{"formula": "MnAu6Zn5", "sg": "P2/m", "xc": "r²SCAN", "mean net atomic charge of Mn from Bader analysis [e]": 1.01, "mean net atomic charge of Au from Bader analysis [e]": -0.68, "mean net atomic charge of Zn from Bader analysis [e]": 0.61}
{"formula": "BaYCuTe2S", "sg": "Cmcm", "xc": "HSE06+SOC", "conductivity-to-relaxation-time ratio (undoped, a direction, 600 K) [×10¹⁸ per Ω m s]": 0.00018, "conductivity-to-relaxation-time ratio (undoped, a direction, 900 K) [×10¹⁸ per Ω m s]": 0.011, "undoped electrical conductivity over relaxation time along the b axis at 600 K [×10¹⁸ per Ω m s]": 9e-05, "undoped electrical conductivity over relaxation time along the b axis at 900 K [×10¹⁸ per Ω m s]": 0.0056, "undoped conductivity σ along lattice vector c divided by scattering time τ at 600 K [×10¹⁸ per Ω m s]": 5e-05, "undoped conductivity σ along lattice vector c divided by scattering time τ at 900 K [×10¹⁸ per Ω m s]": 0.0029}
{"formula": "Zn5NiV4O16", "sg": "C2/m", "xc": "r²SCAN", "ΔHf [eV atom⁻¹]": -2.12}
{"formula": "SrGeAs2", "sg": "I-42d", "xc": "r2SCAN+rVV10", "ab-plane effective electron mass [m₀]": 0.37, "c-axis electron effective mass [m₀]": 0.45}
{"formula": "Cs2BaPbBr6", "sg": "P2_1/c", "xc": "r2SCAN+rVV10", "main component Vzz of the EFG tensor at Cs [×10²¹ V/m²]": -2.53, "asymmetry parameter of the electric field gradient at Cs": 0.39, "magnitude of CQ(Cs) [MHz]": 0.210, "Cs NQR frequency ν_NQR (highest line) [MHz]": 0.044, "main component Vzz of the EFG tensor at Ba [×10²¹ V/m²]": 2.04, "asymmetry parameter of the electric field gradient at Ba": 0.64}
{"formula": "AlGeS", "sg": "R-3m", "case": "300 K", "xc": "r2SCAN+rVV10", "size of cubic forces relative to harmonic forces in per cent for classical thermal motion": 16, "four-phonon scattering as a percentage of all scattering of heat-carrying phonons": 7, "tunnelling contribution as a percentage of thermal conductivity": 0.00}
{"formula": "CaPdPb", "sg": "P-62m", "xc": "r²SCAN", "λe-ph": 0.47, "Σλ_ν/λ for the three lowest phonon branches (ν = 1–3) [%]": 30, "superconducting critical temperature Tc [K]": 0.46, "superconducting Tc from anisotropic theory [K]": 0.54, "critical temperature Tc estimated with McMillan's equation [K]": 0.56, "Allen–Dynes Tc [K]": 0.57}
{"formula": "NiPdZn2", "sg": "P4/mmm", "xc": "r²SCAN", "imaginary part of the interband dielectric function at 0.5 eV": 22, "imaginary part of the interband dielectric function at 0.75 eV": 25, "imaginary part of the interband dielectric function at 1 eV": 19, "imaginary part of the interband dielectric function at 1.25 eV": 17, "imaginary part of the interband dielectric function at 1.5 eV": 16, "imaginary part of the interband dielectric function at 2 eV": 14}
{"formula": "α-FeSi2 on Si(110), with segregated Te", "xc": "r²SCAN", "energy per unit interface area [J/m²]": 1.51}
{"formula": "YN", "sg": "P6_3/mmc", "case": "shear strain of +4.5% between the [1-100] and [11-20] directions", "xc": "PBEsol on HSE06 bands+SOC", "electron mobility (directional average, 300 K) [cm² V⁻¹ s⁻¹]": 160.3, "isotropically averaged hole mobility (T = 300 K) [cm² V⁻¹ s⁻¹]": 136.9, "experimental value": "YN (Fm-3m): electron mobility = 10.4 cm²/(V s) (film, 7.7e+19 carriers per cm³, 298 K, Hall mobility)"}
{"formula": "Cs3Tl3CaCl8", "sg": "R-3m", "xc": "r2SCAN+rVV10 shifted to the HSE06 gap", "refractive index perpendicular to the c axis at 589 nm": 1.76, "real part of the refractive index for E ∥ c at 589 nm": 1.75}
{"formula": "C18H17Cl2NO5", "sg": "P1", "xc": "r2SCAN+rVV10", "main component Vzz of the EFG tensor at N [×10²¹ V/m²]": -2.45, "asymmetry parameter of the electric field gradient at N": 0.06, "magnitude of CQ(N) [MHz]": 1.21, "N NQR frequency ν_NQR (highest line) [MHz]": 0.925}